With DFT-PBE, we obtain for PdPtSi2 [P2_1/m] a volume of the unit cell (Z = 2) of 121.8 Å³ and a volume per atom of 15.22 Å³.
With DFT-r2SCAN, we obtain for La4Ir8Si3Ge5 [C2] a volume of the conventional unit cell (40 atoms) of 731.7 Å³.
Calculations on Zr2Ag2ZnF14 [C2/m] with SevenNet-l3i5 (machine-learned potential) yield a unit cell volume (38 atoms) of 580.7 Å³ and a volume per atom of 15.28 Å³.
Calculations on Re5Si3 [I4/mcm] with DFT (LDA) yield a cell volume of 423.7 Å³, a number of formula units Z of 4 and a volume per atom of 13.24 Å³.